- AuRb2Fr3Sb2 (space group R-3m, no. 166): r2SCAN+rVV10 first-neighbor distance r(Au–Sb) 2.67 Å, first-neighbor distance r(Rb–Sb) 3.72 Å, first-neighbor distance r(Fr–Au) 3.76 Å, first-neighbor distance r(Fr–Rb) 3.95 Å
- Tm2S3 (space group P2/m): r2SCAN ΔHf -2.32 eV/atom
- V4OF11 (space group P1): r2SCAN+U shifted to the HSE06 gap principal refractive index at 589 nm (46° from a) 1.70, RI at 589 nm (41° from the c axis) 1.86, n(589 nm) at 4° from the b axis 1.92
- BiCa2Ba2PO (space group I4mm, no. 107), electron carriers: r2SCAN + spin-orbit coupling (remark: The undoped crystal's own electrons and holes change the coefficient by 10 μV/K or more up to 10¹⁸ per cm³ at 300 K, up to 10¹⁹ at 600 K and up to 10¹⁹ at 900 K, and the second set's often at heavier doping and lower temperature too. Those values hang on the gap, and on giving electrons and holes the same relaxation time. r2SCAN usually makes a gap too narrow. HSE06 gives these bands a gap of 0.37 eV) Seebeck coefficient α for a doping density of 1e+18/cm³ at room temperature -301 μV K⁻¹, Seebeck coefficient α for a doping density of 1e+19/cm³ at room temperature -140 μV K⁻¹, Seebeck coefficient α for a doping density of 1e+20/cm³ at room temperature -50 μV K⁻¹
- BiCa16Si7O31F (space group Cm, no. 8): PBE0 theoretical energy gap 6.37 eV
- InAu2Ca (space group Fm-3m, no. 225): r2SCAN first-neighbor distance r(Au–In) 3.02 Å, first-neighbor distance r(Ca–Au) 3.02 Å
- PtMnSi(210) (space group Pnma, no. 62): r2SCAN work function φ 4.82 eV
- BiBaBS4 (space group C2/m, no. 12), Sn atom occupying a Bi lattice site (SnBi): r2SCAN with HSE06 band edges (remark: further charges may be stable) (1−/1+) CTL above the VBM 1.17 eV, (1−/1+) CTL below the CBM 1.61 eV
- delafossite RhAgO2 (space group R-3m, no. 166), Rh(3d) photoemission peak, reference: rhodium, in space group 225: r2SCAN EB referred to the valence-band maximum (VBM) 308.12 eV, BE shift 0.92 eV, initial-state contribution to the core-level shift -0.28 eV, final-state contribution to the core-level shift 1.20 eV
- Ba6SbB3S12 (space group P21/c): BLYP (remark: it relaxed far from the starting structure) ΔHf -1.49 eV/atom
- AlZnAg6Ru6Ge2Si2 (space group P4mm, no. 99): PBEsol shear elastic modulus 71 GPa, Young modulus 188 GPa
- SmPd2Ge (space group Pnma): r2SCAN electric field gradient (EFG) Vzz at palladium nuclei -6.37 ×10²¹ V/m², Pd-site field-gradient asymmetry parameter 0.60, magnitude of the Pd quadrupole coupling constant 102 MHz, highest pure quadrupole resonance frequency of palladium 28.7 MHz, electric field gradient (EFG) Vzz at germanium nuclei 5.06 ×10²¹ V/m², Ge-site field-gradient asymmetry parameter 0.88
- B5N3PAs (space group Imm2, no. 44), +1.5% shear strain between [001] and [100]: r2SCAN softest optical mode frequency at q = 0 (negative if unstable) 182.6 cm-1
- Nb4TaSb4 (space group I4/m, no. 87): r2SCAN Sb 5p orbital occupancy per atom 3.3, normalized first moment of the occupied Sb 5p projected density of states about EF -3.30 eV
- AlKTe2 (space group I4/mcm, no. 140): r2SCAN+rVV10 theoretical density 4.21 g/cm^3, cohesive energy 3.37 eV/atom
- Si (001)–Zn interface: r2SCAN with HSE06 band edges Schottky barrier to the conduction band 0.55 eV, Schottky barrier to the valence band 0.56 eV; vs measured: Zn on Si: Schottky barrier for electrons = 0.75 eV (300 K, n-type), Schottky barrier for holes = 0.5 eV (p-type)
- Mg2PtSi2 (space group P4/mbm): r2SCAN real part of the relative permittivity at 633 nm 7.7, imaginary part of the dielectric constant at a wavelength of 633 nm 17
- Sr2Ag3Ga (space group Pmm2): r2SCAN absorption cross section per unit volume of a small sphere in water from 400 to 700 nm 31 μm²/μm³, absorption cross section per unit volume of a small sphere in water from 700 to 1350 nm 9.1 μm²/μm³
- HgAg2GeSe4 (space group P1, no. 1): r2SCAN+rVV10 shear elastic modulus 13 GPa, Young modulus 36 GPa
- Ga3YO6 (space group Pna21, no. 33): r2SCAN theoretical energy gap 3.26 eV
- (Sc0.979Al0.021)2O3 (space group Ia-3, no. 206), chemically disordered alloy: HSE06 theoretical energy gap 5.70 eV
- AlGa2PSe3 (space group Cm, no. 8): r2SCAN+rVV10 compression modulus 52 GPa
- Zn2MnSbO6 (space group P21/m): r2SCAN+U shifted to the HSE06 gap RI at 589 nm (17° from the c axis) 2.08, refractive index for 589 nm light polarised parallel to the b-axis 2.25, principal refractive index at 589 nm (21° from a) 2.27
- In2ZnPt9 (space group P4/mmm, no. 123): r2SCAN Fermi-level DOS including spin-orbit effects 0.77 per eV per atom
- Ru2SrO6 (space group Pnma, no. 62): r2SCAN compression modulus 147 GPa
- SnNbHf2 (space group P4/mmm, no. 123): r2SCAN atomic volume 20.7 Å^3/atom
- Sc5Sn2As (space group I4/mcm): r2SCAN arsenic site moment -0.06 μ_B
- Y2Si2O7 (010) (C2/m)/ZrO2 (111) (Fm-3m) interface: r2SCAN+rVV10 ideal work of separation (W_sep) 1.03 J/m², closest atomic contact across the interface 2.11 Å, interface dipole potential step ΔV -1.01 eV
- SnAu6Pd2 (space group P42/mnm, no. 136): r2SCAN absorption cross section per unit volume of a small sphere in water from 400 to 700 nm 24 μm²/μm³, absorption cross section per unit volume of a small sphere in water from 700 to 1350 nm 3.6 μm²/μm³
- LaV0.5Fe0.5O3 (space group P21/c, no. 14), chemically disordered alloy: r2SCAN+U ΔH_mix 4.6 meV per atom, regular solution parameter Ω 0.092 eV per shared site, net spin moment ms 0.00 μB per atom, theoretical density 6.54 g/cm^3, relative excess volume V^E/V_Vegard 0.1 %
- TiGeO4 (space group P21/c, no. 14): r2SCAN shear elastic modulus 131 GPa, Young modulus 332 GPa, Poisson ratio 0.27, theoretical density 5.18 g/cm^3, bulk modulus under hydrostatic loading 240 GPa, universal elastic anisotropy index 1.0
- ZnCd2MgSO3 (space group Pm, no. 6), +0.8% uniaxial strain along [010]: HSE12s (remark: without LO-TO splitting) ω_max(Γ) 542 cm-1